Calculated properties

crystal & symmetry & system & functional & result & measured \\
\hline
Ag3AuSe3 & P-1 & - & DFT (r2SCAN) & formation energy relative to the convex hull 93 meV atom⁻¹; crystal binding energy relative to isolated atoms 2.84 eV/atom; DOS(E$_F$) 0.44 per eV per atom; γ$_{bare}$ 7.21 mJ/(mol K²); density ρ 7.91 g/cm3; formation energy per atom including spin-orbit coupling -0.038 eV/atom & - \\
HfTaMo2 & Fm-3m & - & PBEsol+DMFT & electronic specific-heat coefficient γ 12.088 mJ/(mol K²) & - \\
Ni$_8$Ge$_2$As & #12 & - & DFT (r2SCAN) & formation energy relative to the convex hull 73 meV atom⁻¹; crystal binding energy relative to isolated atoms 4.52 eV/atom; DOS(E$_F$) 0.58 per eV per atom; γ$_{bare}$ 15.0 mJ/(mol K²); density ρ 9.01 g/cm3 & - \\
Fe$_7$Al$_2$ & #164 & - & DFT (r2SCAN) & formation energy relative to the convex hull 9 meV atom⁻¹; crystal binding energy relative to isolated atoms 4.59 eV/atom; DOS(E$_F$) 0.54 per eV per atom; γ$_{bare}$ 11.43 mJ/(mol K²); density ρ 6.81 g/cm3 & - \\
Ta4MnNi & I422 & - & DFT (r2SCAN) & formation energy relative to the convex hull 83 meV atom⁻¹; crystal binding energy relative to isolated atoms 6.71 eV/atom; DOS(E$_F$) 0.78 per eV per atom; γ$_{bare}$ 10.98 mJ/(mol K²); density ρ 14.65 g/cm3; formation energy per atom including spin-orbit coupling -0.100 eV/atom & - \\
2H-YCuO2 & P63/mmc & - & DFT (r2SCAN) & C$_V$,m at 50 K 19.6 J/(mol K); C$_V$,m at 100 K 40.4 J/(mol K); C$_V$,m at 200 K 67.6 J/(mol K); C$_V$,m at 298 K 80.8 J/(mol K); C$_V$,m at 600 K 94.0 J/(mol K); C$_V$,m at 1000 K 97.6 J/(mol K) & - \\
ScCoIr$_2$Ga$_4$ & #166 & - & DFT (r2SCAN) & formation energy relative to the convex hull 104 meV atom⁻¹; crystal binding energy relative to isolated atoms 4.79 eV/atom; DOS(E$_F$) 0.48 per eV per atom; γ$_{bare}$ 9.12 mJ/(mol K²); density ρ 10.67 g/cm3; formation energy per atom including spin-orbit coupling -0.488 eV/atom & - \\
Mn$_2$AlB$_2$ MAB phase & - & biaxially strained by +1% in the (001) plane & PBEsol+DMFT & electronic specific-heat coefficient γ 19.250 mJ/(mol K²) & - \\
Sc6Bi2Sb3Te & C2/m & - & r2SCAN+rVV10 & formation energy relative to the convex hull 7 meV atom⁻¹; crystal binding energy relative to isolated atoms 4.53 eV/atom; DOS(E$_F$) 0.24 per eV per atom; γ$_{bare}$ 6.8 mJ/(mol K²); density ρ 6.36 g/cm3; formation energy per atom including spin-orbit coupling -1.083 eV/atom & - \\
zinc-blende InSb & F-43m & - & r2SCAN+rVV10 & C$_V$,m at 50 K 23.0 J/(mol K); C$_V$,m at 100 K 38.4 J/(mol K); C$_V$,m at 200 K 46.4 J/(mol K); C$_V$,m at 298 K 48.2 J/(mol K); C$_V$,m at 600 K 49.4 J/(mol K); C$_V$,m at 1000 K 49.8 J/(mol K) & heat capacity 49.6 J/(mol K) (300 K, listed as cv) \\
Ba(OCN)I & #62 & - & DFT (r2SCAN) & phonon entropy at 50 K 28.5 J/(mol K); phonon entropy at 100 K 69.0 J/(mol K); phonon entropy at 200 K 125.0 J/(mol K); phonon entropy at 298 K 162.5 J/(mol K); phonon entropy at 600 K 235.0 J/(mol K); phonon entropy at 1000 K 292.5 J/(mol K) & - \\
CaPd$_2$In$_2$ & #11 & - & DFT (r2SCAN) & formation energy relative to the convex hull 45 meV atom⁻¹; crystal binding energy relative to isolated atoms 3.69 eV/atom; DOS(E$_F$) 0.44 per eV per atom; γ$_{bare}$ 5.15 mJ/(mol K²); density ρ 7.39 g/cm3 & - \\
Mn$_3$O$_2$F$_4$ & #136 & - & r2SCAN+U & C$_V$,m at 50 K 25.2 J/(mol K); C$_V$,m at 100 K 80.1 J/(mol K); C$_V$,m at 200 K 151.2 J/(mol K); C$_V$,m at 298 K 182.7 J/(mol K); C$_V$,m at 600 K 212.4 J/(mol K); C$_V$,m at 1000 K 219.6 J/(mol K) & - \\
CuGa$_2$Cl$_8$ & #14 & - & r2SCAN+rVV10 & phonon entropy at 50 K 69 J/(mol K); phonon entropy at 100 K 164 J/(mol K); phonon entropy at 200 K 305 J/(mol K); phonon entropy at 298 K 402 J/(mol K); phonon entropy at 600 K 585 J/(mol K); phonon entropy at 1000 K 723 J/(mol K) & - \\
PtRhIn2 & P4/mmm & - & PBEsol+DMFT & electronic specific-heat coefficient γ 3.404 mJ/(mol K²) & - \\
Ti$_4$Co$_3$Cu & #47 & - & DFT (r2SCAN) & formation energy relative to the convex hull 32 meV atom⁻¹; crystal binding energy relative to isolated atoms 4.91 eV/atom; DOS(E$_F$) 0.55 per eV per atom; γ$_{bare}$ 10.48 mJ/(mol K²); density ρ 6.58 g/cm3 & - \\
HfCoPtZn & F-43m & - & DFT (r2SCAN) & formation energy relative to the convex hull 27 meV atom⁻¹; crystal binding energy relative to isolated atoms 5.21 eV/atom; DOS(E$_F$) 0.28 per eV per atom; γ$_{bare}$ 2.60 mJ/(mol K²); density ρ 13.68 g/cm3; formation energy per atom including spin-orbit coupling -0.653 eV/atom & - \\
MgCdRh$_8$Zn$_4$Sn$_2$ & #139 & - & PBEsol+DMFT & electronic specific-heat coefficient γ 15.79 mJ/(mol K²) & - \\
Ti$_4$ZnC$_2$Sb & #187 & - & DFT (r2SCAN) & formation energy relative to the convex hull 74 meV atom⁻¹; crystal binding energy relative to isolated atoms 5.43 eV/atom; DOS(E$_F$) 0.47 per eV per atom; γ$_{bare}$ 8.96 mJ/(mol K²); density ρ 5.84 g/cm3; formation energy per atom including spin-orbit coupling -0.680 eV/atom & - \\
ZrNbRu$_2$ & #123 & - & DFT (r2SCAN) & formation energy relative to the convex hull 56 meV atom⁻¹; crystal binding energy relative to isolated atoms 6.64 eV/atom; DOS(E$_F$) 0.73 per eV per atom; γ$_{bare}$ 6.88 mJ/(mol K²); density ρ 9.71 g/cm3 & - \\
LaCuIn$_2$ & #139 & - & DFT (r2SCAN) & formation energy relative to the convex hull 68 meV atom⁻¹; crystal binding energy relative to isolated atoms 3.59 eV/atom; DOS(E$_F$) 0.49 per eV per atom; γ$_{bare}$ 4.60 mJ/(mol K²); density ρ 7.54 g/cm3 & - \\
dolomite-type SrSn(BO3)2 & R-3 & - & harmonic phonons in HSE06 (as a correction to r2SCAN's) & HSE06 vibrational entropy S$_{vib}$ at 298 K 164 J/(mol K); HSE06 harmonic constant-volume heat capacity C$_V$ at 298 K 159 J/(mol K); upper edge divided by lower edge of the lowest-frequency gap in the HSE06 phonon spectrum (set to 1 without a gap) 1.21; highest Γ-point phonon frequency without LO-TO splitting (HSE06) 1261 cm^-1; HSE06 most negative phonon frequency (0 if no imaginary modes) 0 cm^-1; minimum Γ-point optical mode frequency with the HSE06 hybrid functional (imaginary modes negative) 120 cm^-1 & - \\
Ti$_2$Co$_3$Ni$_2$Al$_3$ & #99 & uniaxial [100] strain of +1.5% & PBEsol+DMFT & electronic specific-heat coefficient γ 25.28 mJ/(mol K²) & - \\
Ti$_4$AlC$_3$ & #194 & - & r2SCAN, harmonic & r2SCAN vibrational entropy at 298 K 120.8 J/(mol K); r2SCAN frequency of the highest-lying Γ phonon before the LO-TO correction 700 cm^-1; largest-magnitude imaginary frequency in the r2SCAN phonon spectrum (shown as negative, 0 if none) 0 cm^-1; lowest zone-centre optical mode frequency calculated with r2SCAN (negative if imaginary) 65 cm^-1; ⟨ω$_{ph}$⟩ (r2SCAN) 403 cm^-1; ZPVE (r²SCAN) 75.0 meV atom⁻¹ & - \\
Ti$_2$NbCo$_9$ & #166 & - & DFT (r2SCAN) & formation energy relative to the convex hull 83 meV atom⁻¹; crystal binding energy relative to isolated atoms 4.94 eV/atom; DOS(E$_F$) 1.09 per eV per atom; γ$_{bare}$ 30.7 mJ/(mol K²); density ρ 8.09 g/cm3 & - \\
MnSn & #198 & constrained to the MnGe lattice & PBEsol+DMFT & electronic specific-heat coefficient γ 20.54 mJ/(mol K²) & - \\
TbCoGa & Pnma & - & DFT (r2SCAN) & formation energy relative to the convex hull 100 meV atom⁻¹; DOS(E$_F$) 0.48 per eV per atom; γ$_{bare}$ 3.36 mJ/(mol K²); density ρ 9.01 g/cm3; total magnetic moment without the 4f contribution 0.00 μB per formula unit & - \\
Fe$_6$Ga$_2$B & #225 & double counting: fixed, bands: pbesol, kelvin: 600 & PBEsol+DMFT at 600 K with a fixed double counting & relative DMFT spectral weight of the magnetic ions at the poorer gap edge (taken as 0 for no gap or a gap set by a wide band) 0.00 %; electronic heat capacity coefficient by DMFT 236.7 mJ/(mol K²) & - \\
CuTi$_2$Te$_4$ & #12 & - & PBEsol+DMFT & electronic specific-heat coefficient γ 17.066 mJ/(mol K²) & - \\
Au4Al & I4/m & - & DFT (r2SCAN) & formation energy relative to the convex hull 19 meV atom⁻¹; crystal binding energy relative to isolated atoms 3.65 eV/atom; DOS(E$_F$) 0.25 per eV per atom; γ$_{bare}$ 2.90 mJ/(mol K²); density ρ 15.93 g/cm3; formation energy per atom including spin-orbit coupling -0.197 eV/atom & Au4Al (cubic, P4132): density 16.2 g/cm³ \\
Y2Ni4CuSb3 & P-4m2 & - & DFT (r2SCAN) & formation energy relative to the convex hull 50 meV atom⁻¹; crystal binding energy relative to isolated atoms 4.43 eV/atom; DOS(E$_F$) 0.51 per eV per atom; γ$_{bare}$ 12.1 mJ/(mol K²); density ρ 7.82 g/cm3; formation energy per atom including spin-orbit coupling -0.593 eV/atom & - \\
Cu$_7$Al & #225 & - & DFT (r2SCAN) & C$_V$,m at 50 K 45.6 J/(mol K); C$_V$,m at 100 K 120.0 J/(mol K); C$_V$,m at 200 K 172.0 J/(mol K); C$_V$,m at 298 K 186.4 J/(mol K); C$_V$,m at 600 K 196.0 J/(mol K); C$_V$,m at 1000 K 198.4 J/(mol K) & - \\